First-principles data

compound, symmetry, method, width of the photon-energy range with hyperbolic dispersion [eV], average interband ε₂ between 800 and 2500 nm
orthorhombic Th3Tl5, Cmcm, r2SCAN meta-GGA, 0.00, 46
monoclinic Sr2Cu2Ga, C2/c, r2SCAN meta-GGA, 0.00, 37
orthorhombic LaPd8Bi2, Immm, r2SCAN meta-GGA, 0.00, 48
Y6Si2PSe3, C2/m, r2SCAN meta-GGA, 0.00, 4.9
rhombohedral YMgPd4Al2, R-3m, r2SCAN meta-GGA, 0.00, 30
tetragonal BaNi2Zn9, I41/amd, r2SCAN meta-GGA, 0.00, 49
tetragonal LiSrGa, I4/mmm, r2SCAN meta-GGA, 0.54, 13
rhombohedral Pt3Zn3Ga, R-3m, r2SCAN meta-GGA, 0.00, 56
orthorhombic ordered Mg1.5Zn1.5In4, Immm, r2SCAN meta-GGA, 0.00, 73
Pt2GaSn, Pnma, r2SCAN meta-GGA, 0.00, 30
Au6Zn5Ga, Cmmm, r2SCAN meta-GGA, 0.00, 22
tetragonal La2Pt4CuGa3, P-4m2, r2SCAN meta-GGA, 0.00, 42
orthorhombic Ca2RhPdZn, Imm2, r2SCAN meta-GGA, 0.00, 22
BaPd2Zn, R-3m, r2SCAN meta-GGA, 0.00, 21
orthorhombic Ca3RhAg2, Cmmm, r2SCAN meta-GGA, 0.00, 39
orthorhombic LaCu5Zn7, Imm2, r2SCAN meta-GGA, 0.00, 55
tetragonal Sr2IrAu3Ge4, P-4m2, r2SCAN meta-GGA, 0.00, 32
tetragonal LaAg6Zn2, P4/mmm, r2SCAN meta-GGA, 0.00, 60
tetragonal CaNi4Cu8, I4/mmm, r2SCAN meta-GGA, 0.00, 42
tetragonal TmRh4B4, P42/nmc, r2SCAN meta-GGA, 0.00, 31
tetragonal LaYAl, I4mm, r2SCAN meta-GGA, 0.00, 44
Ca2ZnIn2, C2/m, r2SCAN meta-GGA, 0.00, 28
rhombohedral BaMg4Ag2Au, R-3m, r2SCAN meta-GGA, 0.00, 39
tetragonal Zr3Mn2Au, P4/mmm, r2SCAN meta-GGA, 0.00, 31
rhombohedral Li6Ir2Ga, R-3m, r2SCAN meta-GGA, 0.23, 17
orthorhombic YPd5Si2, Immm, r2SCAN meta-GGA, 0.00, 43
tetragonal MgAl2, I41/amd, r2SCAN meta-GGA, 0.00, 62
trigonal YMgPt2Ga2, P-3m1, r2SCAN meta-GGA, 0.00, 26
orthorhombic EuAuIn4, Cmcm, r2SCAN meta-GGA, 0.00, 56
V5Pt, C2/m, r2SCAN meta-GGA, 0.00, 57
tetragonal La2AuIn8, P4/mmm, r2SCAN meta-GGA, 0.00, 49
monoclinic Sc4IrPt5, C2/m, r2SCAN meta-GGA, 0.00, 44